First-principles data

crystal  symmetry  functional  result
BaRuTeO6  P312  r²SCAN  energy above hull 0.0 meV/atom; cohesive energy 4.78 eV/atom; density 5.53 g/cm³; formation energy with spin-orbit coupling -1.702 eV/atom
Ti2FeB2  P4/mbm  r²SCAN  nearest neighbours (B–B) 1.79 Å; nearest neighbours (Fe–B) 2.30 Å; nearest neighbours (Ti–B) 2.31 Å